Calculated properties

Be4CdSe5 (space group P3m1, no. 156) | GFN1-xTB (tight binding) | unit cell volume: 381.1 Å³ | number of formula units Z: 2 | volume per atom: 19.06 Å³
Ga3AlPAs3 (space group P3m1, no. 156) | DFT-HSE06 | unit cell volume: 178.3 Å³ | number of formula units Z: 1
NiAs-type MoN (space group P63/mmc, no. 194) | PET-MAD-S 1.6 (machine-learned potential) | unit cell volume: 40.00 Å³ | number of atoms in the cell: 4 | volume per atom: 10.00 Å³
ZrTa2N (space group P4/nmm, no. 129) | DFT-r2SCAN | unit cell volume: 123.1 Å³ | number of formula units Z: 2
Zr5Si2C3 (space group R-3m, no. 166) | PET-MAD-S 1.6 (machine-learned potential) | unit cell volume (hexagonal axes, Z = 3): 470.6 Å³
LiBeSb (space group F-43m, no. 216) | DFT-r2SCAN | unit cell volume (Z = 4): 219.7 Å³ | volume per atom: 18.31 Å³
HfZrTi2O8 (space group C2/m) | DFT-r2SCAN | unit cell volume: 276.9 Å³ | number of atoms in the cell: 24 | volume per atom: 11.54 Å³
RbSbO2 (space group C2/c, no. 15) | DFT-HSE06 | unit cell volume (16 atoms): 349.1 Å³
KPbIF4 (space group I4mm, no. 107) | DFT-r2SCAN | unit cell volume (Z = 2): 288.5 Å³ | volume per atom: 20.61 Å³
RbBeScTe3 (space group Cmcm, no. 63) | r²SCAN+rVV10 | unit cell volume: 734.4 Å³ | number of formula units Z: 4 | volume per atom: 30.60 Å³
YGaGe2 (space group P4/mmm, no. 123) | SevenNet-0 (machine-learned potential) | unit cell volume: 80.87 Å³ | number of atoms in the cell: 4 | volume per atom: 20.22 Å³
shandite-type Ni3In2S2 | DFT-r2SCAN | unit cell volume (hexagonal axes): 337.5 Å³ | number of atoms in the cell: 21 | volume per atom: 16.07 Å³
Zn5HgTe6 (space group P3m1, no. 156) | DFT-PBE | unit cell volume (12 atoms): 368.6 Å³
MoP (space group P63/mmc, no. 194) | PET-OMat-S (machine-learned potential) | unit cell volume: 58.10 Å³ | number of formula units Z: 2
Ni4CuSe8 (space group F-43m, no. 216) | r²SCAN+rVV10 | unit cell volume: 976.8 Å³ | number of formula units Z: 4
BaIn (space group Pmma, no. 51) | DFT-r2SCAN | unit cell volume (Z = 2): 148.5 Å³ | volume per atom: 37.12 Å³